First-principles data

* Ga2GeTe (space group I-42d): evGW0 from r2SCAN minimum direct band gap (evGW0) 1.14 eV
* Mg2Ga2SeS4 (space group P-3m1): evGW0 from r2SCAN minimum direct band gap (evGW0) 2.21 eV